Computed values

When Au2Se in #164 is calculated with DFT (r2SCAN), the density is 13.01 g/cm³, the mean distance to the nearest neighbour is 2.713 Å, the lattice constant a is 3.801 Å, the lattice constant c is 4.824 Å and the mean distance from the Au site to its 6 nearest neighbours is 2.724 Å.
When Sc3Cu2Zn4 in C2/m is calculated with DFT (r2SCAN), the interband ε2 (3 eV) is 8.4 and the interband ε2 (5 eV) is 9.8.
When the (310) surface plane of CuAl2-type Cr2B (spin polarisation off) is calculated with DFT (r2SCAN), the surface energy is 4.0 J/m2.
We ran r2SCAN with spin–orbit coupling on CB electrons in chalcopyrite ZnGeP2 in #122 and found that its Seebeck coefficient at 900 K (doping 1e+18 per cm³) is -699 μV/K, its Seebeck coefficient at 900 K (doping 1e+19 per cm³) is -502 μV/K, its Seebeck coefficient at 900 K (doping 1e+20 per cm³) is -310 μV/K and its Seebeck coefficient at 900 K (doping 1e+21 per cm³) is -149 μV/K.
We ran DFT (r2SCAN) on RbHS2O7 in P21/c and found that its shear modulus is 6.9 GPa, its Young's modulus is 17.8 GPa, its Poisson ratio is 0.29, its density is 2.66 g/cm³, its hydrostatic bulk modulus is 13.5 GPa and its universal anisotropy index is 1.0.
When Cs12(HF)(SH)6(SeH)4Te in #6 is calculated with derived from HSE06, and from the study of self-trapping (r2SCAN+rVV10, with the carrier's self-interaction removed), with any spin-orbit correction, the calculated band gap, with any spin-orbit shift, less the depth of the self-trapped hole's level is 2.30 eV.
We ran r2SCAN with spin–orbit coupling on hole transport in C10H16Ag2I4N4 in #2 and found that its highest power factor over relaxation time (300 K) is 5.6 ×10¹⁰ W/(m K² s), its highest power factor over relaxation time (600 K) is 7.4 ×10¹⁰ W/(m K² s) and its highest power factor over relaxation time (900 K) is 7.3 ×10¹⁰ W/(m K² s).
We ran r2SCAN+rVV10 on BiIn2S4 in #126 and found that its vibrational free energy (50 K) is 32 meV/atom, its vibrational free energy (100 K) is 27 meV/atom, its vibrational free energy (200 K) is 5 meV/atom, its vibrational free energy (298 K) is -27 meV/atom, its vibrational free energy (600 K) is -167 meV/atom and its vibrational free energy (1000 K) is -412 meV/atom.